First-principles data

Compound	Symmetry	Functional	Result
Mg1 O6 Zn5	P-3m1	PBEsol	unit cell volume (Z = 1) 115.7 Å³
ST12 Ge	-	PBE	unit cell volume 259.5 Å³; number of atoms in the cell 12
Nb5 Se8 Sn1	C2/m	r2SCAN	unit cell volume 587.7 Å³; number of atoms in the cell 28
Bi1 Ni1 O6 Re1	Pna2_1	r²SCAN+U	unit cell volume (Z = 4) 435.6 Å³
Nb1 O6 Ru1 Sr2	I4/m	r2SCAN	unit cell volume (20 atoms) 251.2 Å³
Au8 Mg8 Os1 Sn10	I-4m2	PBEsol	unit cell volume 1198 Å³; number of atoms in the cell 54
Co6 Pd1 Sn4	P3m1	PET-OMat-S (machine-learned potential)	unit cell volume 170.1 Å³; number of atoms in the cell 11; volume per atom 15.47 Å³
Bi1 S1 Se1	Cmc2_1	vdW-DF-cx	unit cell volume 621.6 Å³; number of atoms in the cell 24; volume per atom 25.90 Å³
Ge1 Pt4	I4/mmm	r2SCAN	unit cell volume (Z = 32) 2574 Å³; volume per atom 16.09 Å³
AuCu3Sn4	C2	PET-MAD-S 1.6 (machine-learned potential)	unit cell volume 633.0 Å³; number of formula units Z 4
Au2 Mn1	C2/m	optPBE-vdW	unit cell volume 206.5 Å³; number of atoms in the cell 12
Cd1 F6 Pb2	P-62m	optB86b-vdW	unit cell volume (Z = 1) 127.8 Å³; volume per atom 14.20 Å³
Pd1 Sn1 Zr1	F-43m	revPBE	unit cell volume (Z = 4) 264.6 Å³
Nb8Co	I4/mmm	PBEsol	unit cell volume 300.0 Å³; number of formula units Z 2; volume per atom 16.66 Å³
TaVN2	P4/mmm	MACE-MPA-0 (machine-learned potential)	unit cell volume (Z = 1) 39.12 Å³
Al1 Au1 O4 Zn1	R3m	MACE-MPA-0 (machine-learned potential)	unit cell volume (hexagonal axes) 247.8 Å³; number of atoms in the cell 21; volume per atom 11.80 Å³
As1 Pb1 Sb1 Zn1	Cc	PET-MAD-S 1.6 (machine-learned potential)	unit cell volume 473.3 Å³; number of formula units Z 4
zinc-blende SiGe	F-43m	r2SCAN	unit cell volume 171.2 Å³; number of formula units Z 4
Nb3Ni2	P63/mmc	HSE06	unit cell volume 162.4 Å³; number of atoms in the cell 10
Co1 P2 W1	P6_3/mmc	HSE06	unit cell volume 102.9 Å³; number of atoms in the cell 8; volume per atom 12.86 Å³
Re4 Ta1 Ti1	F-43m	SOGGA	unit cell volume 380.8 Å³; number of formula units Z 4; volume per atom 15.87 Å³
stishovite (SiO2)	P4_2/mnm	non-SCC DFTB (tight binding)	unit cell volume 44.88 Å³; number of atoms in the cell 6; volume per atom 7.480 Å³
H1 Mn2 O4	P2_1	r²SCAN+U	unit cell volume 122.8 Å³; number of atoms in the cell 14; volume per atom 8.770 Å³
Ag1 Au1 Pd2 W2	Imma	EAM (force field)	unit cell volume 398.8 Å³; number of atoms in the cell 24
Ag2 Ge1 Hg1 Se4	I-42m	HSE06	unit cell volume (Z = 2) 427.9 Å³
C5 Ca2 Ni3 Sr2	C2/m	r2SCAN	unit cell volume 400.1 Å³; number of formula units Z 2
Al1 Nb1 Ni2	P4/mmm	PBEsol	unit cell volume (4 atoms) 50.99 Å³; volume per atom 12.75 Å³
pyrite-type MgTe2	Pa-3	rev-vdW-DF2	unit cell volume (12 atoms) 352.2 Å³
C13H10N4S5	C2	rVV10	unit cell volume 789.1 Å³; number of atoms in the cell 64; volume per atom 12.33 Å³
fcc In	-	r2SCAN	unit cell volume (4 atoms) 105.6 Å³
Cu1 La4 Zn1	P4/mmm	MACE-MPA-0 (machine-learned potential)	unit cell volume 176.8 Å³; number of atoms in the cell 6
O6 Rb2 Tc1 W1	Fm-3m	r²SCAN+U	unit cell volume (Z = 4) 502.8 Å³; volume per atom 12.57 Å³